We ran r²SCAN+U on triclinic CaMn2(P2O7)2 (space group P1, triclinic) and found that its effective density of valence states at 300 K is 4.6e+20 per cm³, its distance to the next valence band of its spin is 0.24 eV and its distance to the valence top of the other spin is 0.40 eV.
We ran r²SCAN+U on Tutton's salt Rb2Ni(SO4)2·6H2O and found that its effective density of valence states at 300 K is 2.7e+20 per cm³, its distance to the next valence band of its spin is 0.00 eV and its distance to the valence top of the other spin is 0.24 eV.